{"compound": "CoInAl₄", "space_group": "Pmma", "method": "r2SCAN meta-GGA", "C44 [GPa]": 32.5, "C55 [GPa]": 41.8, "C66 [GPa]": 82.9}
{"compound": "Ga₂AlSb₃", "space_group": "I4̄m2", "method": "HSE06 + SOC", "σa/τ (undoped, 600 K) [×10¹⁸ per Ω m s]": 0.00047, "σa/τ (undoped, 900 K) [×10¹⁸ per Ω m s]": 0.023, "intrinsic electrical conductivity in the c direction divided by the relaxation time at 600 K [×10¹⁸ per Ω m s]": 0.00039, "intrinsic electrical conductivity in the c direction divided by the relaxation time at 900 K [×10¹⁸ per Ω m s]": 0.019}